DFT results

WMo2Fe3Ge3 [P3m1] by r2SCAN meta-GGA → cell volume V (9 atoms) 130.6 Å³, volume per atom 14.51 Å³
MoLaNAs [P4/nmm, no. 129] by PET-OMat-S (machine-learned potential) → volume of the conventional unit cell (8 atoms) 143.2 Å³
PtCa2Li [Fm-3m, no. 225] by r2SCAN meta-GGA → unit cell volume (16 atoms) 366.1 Å³
Na2LaAcO2N2H2 [P-3m1] by r2SCAN meta-GGA → volume of the unit cell (Z = 1) 147.4 Å³, volume per atom 14.74 Å³
Ga2Al4FeSc2 [I4/mmm, no. 139] by r2SCAN meta-GGA → unit cell volume (Z = 2) 308.9 Å³
NiRh2Co [I-4m2, no. 119] by DFT (PBEsol) → volume of the conventional unit cell (Z = 2) 96.30 Å³, volume per atom 12.04 Å³
Cs5HBr2F2 [C2/m, no. 12] by r2SCAN meta-GGA → cell volume V 718.7 Å³, number of formula units Z 2, volume per atom 35.93 Å³
ErCoAgB2 [I-4m2] by DFT (PBEsol) → unit cell volume 121.3 Å³, number of atoms in the cell 10
MnAuCaSi2 [I-4m2, no. 119] by optB88-vdW → unit cell volume (10 atoms) 180.2 Å³
TlAgSiSe4 [I-4, no. 82] by HSE06 hybrid DFT → cell volume 373.2 Å³, number of atoms in the cell 14
Ru2CeC2 [Fddd, no. 70] by r2SCAN meta-GGA → unit-cell volume (Z = 8) 552.8 Å³, volume per atom 13.82 Å³
Cd4SnS2Te3 [R3m, no. 160] by PBEsol+D3(BJ) → volume of the conventional unit cell (hexagonal axes, 30 atoms) 924.2 Å³